DFT results

[r2SCAN] Cd₃In₂Se₆ in R3, #146: unit cell volume (hexagonal axes) = 975.1 Å³, number of formula units Z = 3
[r2SCAN] Cd₂BeSSe₂ in I4̄m2, #119: unit cell volume (12 atoms) = 281.3 Å³